First-principles data

## CsNdHgSe3 [Cmcm]
r2SCAN+rVV10 shifted to the HSE06 gap results
remark: 4f levels left out
theoretical onset above band gap: 0.11 eV
onset of direct absorption at 10 per μm: 3.16 eV
direct absorption at 589 nm: 0.00 per μm
efficiency of an ideal solar cell 0.5 μm thick by direct absorption: 14.8 %

## Rh2Pt3Cu [P4/mmm]
r2SCAN results
field gradient Vzz (Rh): -1.42 ×10²¹ V/m²
field gradient's asymmetry (Rh): 0.00
field gradient Vzz (Cu): -0.29 ×10²¹ V/m²
field gradient's asymmetry (Cu): 0.00
quadrupole coupling size (Cu): 1.54 MHz
highest NQR line (Cu): 0.772 MHz

## Cu₂LaO₄Y [#164], 1/1 superlattice
r2SCAN results
theoretical band gap: 2.92 eV

## CoMn3O8 [R-3m]
r2SCAN+U results
field gradient Vzz (Co): 16.5 ×10²¹ V/m²
field gradient's asymmetry (Co): 0.00
quadrupole coupling size (Co): 168 MHz
highest NQR line (Co): 36.0 MHz
field gradient Vzz (Mn): -2.76 ×10²¹ V/m²
field gradient's asymmetry (Mn): 0.13